Pd3AgAu2O6 [P2/m, monoclinic]; DFT (r2SCAN); mean distance from Ag to its 4 nearest neighbours 2.284 Å; mean distance from Au to its 4 nearest neighbours 2.101 Å